Computed values

r²SCAN run on Li2BeAlH6 (space group P-3) finished: crystal density = 0.99 g/cm3, signed distance to the hull of all other phases (positive above) = 147 meV/atom, E_coh = 2.58 eV per atom
r²SCAN+rVV10 run on CuMg2AlSe4 (space group Pmn21, No. 31) finished: crystal density = 3.99 g/cm3, signed distance to the hull of all other phases (positive above) = 28 meV/atom, E_coh = 3.87 eV per atom